Simulation summary

Cu2GeTe4 (I-42m); r²SCAN+rVV10; nearest-neighbour Cu–Te distance: 2.52 Å; nearest-neighbour Ge–Te distance: 2.62 Å
UY3Tl3Te8 (R-3m); r²SCAN+rVV10; nearest-neighbour Y–Te distance: 3.08 Å; nearest-neighbour U–Te distance: 3.09 Å; nearest-neighbour Tl–Te distance: 3.42 Å
LiGaN4H8 (P21); r²SCAN+rVV10; nearest-neighbour N–H distance: 1.01 Å; nearest-neighbour Ga–N distance: 1.91 Å; nearest-neighbour Li–N distance: 2.05 Å
RhNi2B (Cmcm); DFT (r2SCAN); nearest-neighbour Ni–B distance: 2.03 Å; nearest-neighbour Rh–B distance: 2.16 Å
PtPd4Sr2Ge3 (P-4m2); DFT (r2SCAN); nearest-neighbour Pd–Ge distance: 2.44 Å; nearest-neighbour Pd–Pt distance: 2.65 Å; nearest-neighbour Sr–Pd distance: 3.25 Å
CaYPd6 (P4/mmm); DFT (r2SCAN); nearest-neighbour Pd–Pd distance: 2.88 Å; nearest-neighbour Y–Pd distance: 2.88 Å; nearest-neighbour Ca–Pd distance: 2.90 Å
BaAgAuSe2 (Cmme); r²SCAN+rVV10; nearest-neighbour Au–Se distance: 2.45 Å; nearest-neighbour Ag–Se distance: 2.82 Å; nearest-neighbour Ba–Se distance: 3.31 Å
ZnScY2C (P4/mmm); DFT (r2SCAN); nearest-neighbour Sc–C distance: 2.21 Å; nearest-neighbour Y–C distance: 2.47 Å; nearest-neighbour Y–Zn distance: 3.31 Å
stringhamite (CaCuSiO4·H2O); r²SCAN+U; nearest-neighbour H–O distance: 0.98 Å; nearest-neighbour Si–O distance: 1.62 Å; nearest-neighbour Cu–O distance: 1.92 Å; nearest-neighbour Ca–O distance: 2.32 Å
Ga2Nb3Ta (Cmmm); DFT (r2SCAN); nearest-neighbour Nb–Ga distance: 2.75 Å; nearest-neighbour Ta–Nb distance: 2.80 Å
AlPt4Pd4 (I4/mmm); DFT (r2SCAN); nearest-neighbour Pd–Pd distance: 2.70 Å; nearest-neighbour Pd–Al distance: 2.72 Å; nearest-neighbour Pt–Al distance: 2.73 Å
GaZnAg (C2/m); DFT (r2SCAN); nearest-neighbour Zn–Ga distance: 2.55 Å; nearest-neighbour Ag–Zn distance: 2.71 Å
Pu2BaCs2O7 (I4/mmm); DFT (r2SCAN); nearest-neighbour Pu–O distance: 1.96 Å; nearest-neighbour Ba–O distance: 2.94 Å; nearest-neighbour Cs–O distance: 3.12 Å
LiZrPd (P4/nmm); DFT (r2SCAN); nearest-neighbour Li–Li distance: 2.73 Å; nearest-neighbour Zr–Pd distance: 2.79 Å
BiAgO2 (P21/m); r²SCAN+rVV10; nearest-neighbour Ag–O distance: 2.07 Å; nearest-neighbour Bi–O distance: 2.11 Å
K3Na2AgF9 (C2/m); DFT (r2SCAN); nearest-neighbour Ag–F distance: 1.93 Å; nearest-neighbour Na–F distance: 2.15 Å; nearest-neighbour K–F distance: 2.66 Å
Ga8Ir3Er3 (Immm); DFT (r2SCAN); nearest-neighbour Ga–Ga distance: 2.51 Å; nearest-neighbour Ir–Ga distance: 2.54 Å; nearest-neighbour Er–Ir distance: 2.92 Å; nearest-neighbour Er–Ga distance: 3.00 Å
In2PdY5 (Pbam); DFT (r2SCAN); nearest-neighbour Y–Pd distance: 2.84 Å; nearest-neighbour Y–In distance: 3.18 Å
Ir6MoTi5 (Immm); DFT (r2SCAN); nearest-neighbour Ti–Ir distance: 2.57 Å; nearest-neighbour Ti–Mo distance: 2.68 Å
Cu2Ag3Au2 (Cmmm); DFT (r2SCAN); nearest-neighbour Cu–Cu distance: 2.45 Å; nearest-neighbour Cu–Ag distance: 2.64 Å; nearest-neighbour Cu–Au distance: 2.71 Å; nearest-neighbour Ag–Ag distance: 2.82 Å
PuNa2O3 (C2/c); DFT (r2SCAN); nearest-neighbour Pu–O distance: 2.23 Å; nearest-neighbour Na–O distance: 2.38 Å
In2TiMg5 (Amm2); DFT (r2SCAN); nearest-neighbour Ti–In distance: 3.02 Å; nearest-neighbour Mg–Mg distance: 3.05 Å; nearest-neighbour Mg–In distance: 3.06 Å
HfMnSrN3 (P21/m); DFT (r2SCAN); nearest-neighbour Mn–N distance: 1.87 Å; nearest-neighbour Hf–N distance: 2.10 Å; nearest-neighbour Sr–N distance: 2.59 Å
BaB6 (Pm-3m); DFT (r2SCAN); nearest-neighbour B–B distance: 1.76 Å; nearest-neighbour Ba–B distance: 3.14 Å